{"compound": "Hf4VN4", "space_group": "I4/m", "method": "r2SCAN + SOC", "magnetic anisotropy constant [MJ/m³]": 0.58, "magnetic anisotropy energy [meV per magnetic atom]": 0.40, "spin magnetisation [T]": 0.13}
{"compound": "BaRhRuO6", "space_group": "P312", "method": "r2SCAN + SOC", "magnetic anisotropy constant [MJ/m³]": -0.75, "magnetic anisotropy energy [meV per magnetic atom]": -0.31}
{"compound": "Sc2MnPtC", "space_group": "P4/mmm", "method": "r2SCAN + SOC", "magnetic anisotropy constant [MJ/m³]": 0.44, "magnetic anisotropy energy [meV per magnetic atom]": 0.21}
{"compound": "Ti3VTe8", "space_group": "R-3m", "method": "r2SCAN + SOC", "magnetic anisotropy constant [MJ/m³]": -0.33, "magnetic anisotropy energy [meV per magnetic atom]": -0.70, "spin magnetisation [T]": 0.06}
{"compound": "Cr2NiIr9", "space_group": "P4/mmm", "method": "r2SCAN + SOC", "magnetic anisotropy constant [MJ/m³]": -3.07, "magnetic anisotropy energy [meV per magnetic atom]": -1.0, "spin magnetisation [T]": 0.09}
{"compound": "Zr2NiPt9", "space_group": "P4/mmm", "method": "r2SCAN + SOC", "magnetic anisotropy constant [MJ/m³]": 0.11, "magnetic anisotropy energy [meV per magnetic atom]": 0.13}
{"compound": "AgGaCr4S8", "space_group": "F-43m", "method": "r2SCAN + SOC", "magnetic anisotropy constant [MJ/m³]": -0.043}
{"compound": "YMnAl2", "space_group": "Cmcm", "method": "r2SCAN + SOC", "magnetic anisotropy constant [MJ/m³]": 0.14, "magnetic anisotropy energy [meV per magnetic atom]": 0.068, "magnetic anisotropy field [T]": 0.74, "magnetic hardness parameter": 0.89, "bound on the energy product [kJ/m³]": 45, "spin magnetisation [T]": 0.47}
{"compound": "Co4PdPt4", "space_group": "I4/mmm", "method": "r2SCAN + SOC", "magnetic anisotropy constant [MJ/m³]": 3.55, "magnetic anisotropy energy [meV per magnetic atom]": 0.67, "magnetic anisotropy field [T]": 9.8, "magnetic hardness parameter": 2.31, "bound on the energy product [kJ/m³]": 166, "spin magnetisation [T]": 0.91}
{"compound": "CrRu5", "space_group": "Amm2", "method": "r2SCAN + SOC", "magnetic anisotropy constant [MJ/m³]": 0.17, "magnetic anisotropy energy [meV per magnetic atom]": 0.087}
{"compound": "LaFeB", "space_group": "P4/nmm", "method": "r2SCAN + SOC", "magnetic anisotropy constant [MJ/m³]": 0.91, "magnetic anisotropy energy [meV per magnetic atom]": 0.31}
{"compound": "V4MoMn", "space_group": "P-3m1", "method": "r2SCAN + SOC", "magnetic anisotropy constant [MJ/m³]": 0.96, "magnetic anisotropy energy [meV per magnetic atom]": 0.16}